Computed values

Within r²SCAN+rVV10 with HSE06 band edges, a vertical MgAl2S4/MoSe2 heterostructure of monolayers (remark: this method failed a lab check: barrier for holes) is found to have a VBO (MoSe2 relative to MgAl2S4) of 0.333 eV.
ilmenite-type TiSnO3 [R-3] was studied in r²SCAN+rVV10, where its κ-weighted median phonon MFP (r2SCAN, BTE, 300 K) equals 151.7 nm, its r2SCAN-BTE orientationally averaged lattice thermal conductivity at 300 K in the isotopically pure limit equals 10.76 W/m·K, its 4ph scattering rate Γ_4ph normalised by the total rate for heat-carrying modes at 300 K (BTE with r2SCAN force constants) equals 5.9 % and its Δκ_L/κ_L from natural to isotopically pure composition (r2SCAN+vdW, 300 K) equals 1.2 %.
YPd2Ge [Pnma] was studied in DFT (r2SCAN), where its electric field gradient V_zz at Ge equals 5.08 ×10²¹ V/m², its asymmetry parameter η of the Ge EFG tensor equals 0.73, its magnitude of the Ge quadrupole coupling constant equals 24.1 MHz and its highest pure quadrupole resonance frequency of germanium equals 3.83 MHz.
Within DFT (PBEsol), MgPb3S4 [C2/m] is found to have a lowest zone-center optical phonon frequency (negative if imaginary) of 50.50 cm^-1.
Within r²SCAN+rVV10 with HSE06 band edges, monolayer SnS2 supported on Ti3C2Cl2 (remark: this method failed a lab check: a barrier's change between two contacts, against spectra) is found to have an electron Schottky barrier of 0.259 eV and a hole Schottky barrier of 2.204 eV.
Within DFT (r2SCAN), MnRuAl2 [P4/mmm] is found to have a number of electrons in occupied 3d states per Mn atom of 5.7, an occupied Mn 3d band center relative to the Fermi level of -2.89 eV, a number of electrons in occupied 4d states per Ru atom of 7.7, an occupied Ru 4d band center relative to the Fermi level of -2.73 eV, a number of electrons in occupied 3p states per Al atom of 2.2 and an occupied Al 3p band center relative to the Fermi level of -4.07 eV.
Within DFT (r2SCAN), La2Pd4InSi3 [P-4m2] is found to have a mean Bader atomic volume of lanthanum of 21.2 Å^3, a mean Bader atomic volume of palladium of 20.7 Å^3, a mean Bader atomic volume of indium of 18.5 Å^3 and a mean Bader atomic volume of silicon of 16.7 Å^3.
Within r²SCAN + SOC, Mn2CoRh [Imm2] is found to have a m_orb(Co) for M ∥ a of 0.053 Bohr magnetons and a Co orbital moment for magnetization along the c axis of 0.050 Bohr magnetons.
mullite-type Bi2Ga2Al2O9 was studied in DFT (r2SCAN) (remark: without LO-TO splitting), where its highest optical phonon frequency at Γ equals 929 cm^-1.
CeLu3Ru3 [R3m] was studied in DFT (r2SCAN), where its magnitude of the Ru quadrupole coupling constant equals 146 MHz and its highest pure quadrupole resonance frequency of ruthenium equals 43.3 MHz.
Within r²SCAN+rVV10, Sr2HfS4 [Pbam] is found to have a F_vib including zero-point energy at 50 K of 34 meV per atom, a F_vib including zero-point energy at 100 K of 30 meV per atom, a F_vib including zero-point energy at 200 K of 12 meV per atom, a F_vib including zero-point energy at 298 K of -17 meV per atom, a F_vib including zero-point energy at 600 K of -147 meV per atom and a F_vib including zero-point energy at 1000 K of -379 meV per atom.
Within hybrid DFT (HSE06), interstitial H in hexagonal La2O3 [P-3m1] is found to have a magnetic moment (q = +1) of 0 Bohr magnetons and a magnetic moment (q = -1) of 0 Bohr magnetons.